Task: estimate the PBEsol+DMFT result for chromium tetraboride (CrB4) (Pnnm).
Answer: Sommerfeld coefficient 1.225 mJ/(mol K²)

Q: What does DFT-r2SCAN give for RhSmGe (Pnma)?
A: The distance to the convex hull is 0.0 meV/atom, the density of states at the Fermi level is 0.50 per eV per atom, the unrenormalized Sommerfeld coefficient γ0 is 3.54 mJ/(mol K²) and the ρ_calc is 9.29 g/cm³.

Q: What does DFT-r2SCAN give for Mg2Ag2TeO6 (C2/m)?
A: The constant-volume heat capacity (Cv, 50 K) is 42 J/(mol K), the constant-volume heat capacity (Cv, 100 K) is 86 J/(mol K), the constant-volume heat capacity (Cv, 200 K) is 163 J/(mol K), the constant-volume heat capacity (Cv, 298 K) is 208 J/(mol K), the constant-volume heat capacity (Cv, 600 K) is 254 J/(mol K) and the constant-volume heat capacity (Cv, 1000 K) is 266 J/(mol K).

Task: estimate the PET-MAD, harmonic, on a structure that the potential relaxed and DFT didn't result for Sn2Zn5Pt3 (P-3m1).
Answer: first phononic band gap edge ratio from a machine-learned interatomic potential (upper/lower, 1 when there is no gap) 1, zero-point energy from a machine-learned potential 22.7 meV/atom and vibrational entropy at 298 K from a machine-learning potential 418 J/(mol K)